Computed values

Calculations on CoCr$_9$Ir$_2$ in Immm, no. 71 with rMS-RPBEl yield a ΔE$_f$ of 0.13 eV atom⁻¹.
Calculations on CuKPdSe$_5$ in P2$_1$/m, no. 11 with r2SCAN yield a ΔE$_f$ of -0.50 eV atom⁻¹.
Calculations on CsO$_6$OsTa in Imma, no. 74 with r2SCAN yield a ΔE$_f$ of -2.11 eV atom⁻¹.
With r2SCAN, we obtain for Ce$_2$N$_6$Pu$_3$U in C2/m, no. 12 a ΔE$_f$ of -1.64 eV atom⁻¹.
Calculations on AlMg$_4$Zn$_2$ in R-3m, no. 166 with r2SCAN yield a ΔE$_f$ of 0.01 eV atom⁻¹.
With r2SCAN, we obtain for As$_4$GaIn$_4$Sb in R3m, no. 160 a ΔE$_f$ of -0.36 eV atom⁻¹.
With r2SCAN, we obtain for Hf$_3$N$_4$TiZr$_8$ in C2/m, no. 12 a ΔE$_f$ of -1.05 eV atom⁻¹.
With r2SCAN, we obtain for NaVCl2F4 in C2/m a ΔE$_f$ of -2.47 eV atom⁻¹.